First-principles data

DFT (r2SCAN) predicts that orthorhombic YPdAl has a net moment of 0.00 μB/formula unit.
r2SCAN+rVV10 predicts that Sn2Te5 (C2/m) has a net moment of 0.00 μB/formula unit.